First-principles data

| Crystal | Symmetry | Functional | Result |
|---|---|---|---|
| Ti5Ge3 | P63/mcm | DFT-r2SCAN | αV/3 at 100 K 4.6 ×10⁻⁶ K⁻¹; αV/3 at 200 K 7.7 ×10⁻⁶ K⁻¹; αV/3 at 300 K 8.6 ×10⁻⁶ K⁻¹; αV/3 at 400 K 9.0 ×10⁻⁶ K⁻¹; αV/3 at 500 K 9.3 ×10⁻⁶ K⁻¹; αV/3 at 700 K 9.5 ×10⁻⁶ K⁻¹ |
| Cr2(CN2)3 | R-3c | DFT-r2SCAN | αV/3 at 200 K 3.4 ×10⁻⁶ K⁻¹; αV/3 at 300 K 4.7 ×10⁻⁶ K⁻¹; αV/3 at 400 K 5.3 ×10⁻⁶ K⁻¹; αV/3 at 500 K 5.7 ×10⁻⁶ K⁻¹; αV/3 at 700 K 6.1 ×10⁻⁶ K⁻¹; αV/3 at 1000 K 6.4 ×10⁻⁶ K⁻¹ |